formula	space group	functional	quasi-particle pole strength at the conduction band bottom
delafossite LaCuO2	R-3m	GW (G0W0 from r²SCAN)	0.80